Calculated properties

- ZrMnPt2 in Pmmm: SevenNet-l3i5 (machine-learned potential) (remark: not the ground state) polycrystalline shear modulus in the Voigt-Reuss-Hill approximation 47.81 GPa, Hill-averaged Young's modulus 131.9 GPa, highest zone-center phonon frequency of the computed cell 205.8 cm-1, Hill-averaged Poisson ratio 0.379, longitudinal sound velocity v_l (polycrystalline) 4.261 km s⁻¹, v_t (polycrystal) 1.878 km s⁻¹
- Zn2NbTi in P4/mmm, tetragonal: PET-MAD-S 1.6 (machine-learned potential) polycrystalline shear modulus in the Voigt-Reuss-Hill approximation 57.22 GPa, Hill-averaged Young's modulus 149.0 GPa, elastic constant C11 162.6 GPa, elastic constant C12 95.49 GPa, elastic constant C13 108.1 GPa, elastic constant C33 185.4 GPa
- Zn2Pt3NiLa4 in Cm, monoclinic: PET-OMat-S (machine-learned potential) polycrystalline shear modulus in the Voigt-Reuss-Hill approximation 23.36 GPa, Hill-averaged Young's modulus 63.93 GPa, highest zone-center phonon frequency of the computed cell 172.3 cm-1, ΔE_mix vs. Immm La2Ni2Zn and Immm La2Pt2Zn -3.883 meV atom⁻¹, Hill-averaged Poisson ratio 0.368, longitudinal sound velocity v_l (polycrystalline) 3.381 km s⁻¹
- CsFrBr2Cl2 in P-1, triclinic: PET-MAD-S 1.6 (machine-learned potential) polycrystalline shear modulus in the Voigt-Reuss-Hill approximation 8.18 GPa, Hill-averaged Young's modulus 20.38 GPa, highest zone-center phonon frequency of the computed cell 249.8 cm-1, ΔE_mix vs. C2/m FrBrCl and C2/m CsBrCl -19.13 meV atom⁻¹, Hill-averaged Poisson ratio 0.246, longitudinal sound velocity v_l (polycrystalline) 2.486 km s⁻¹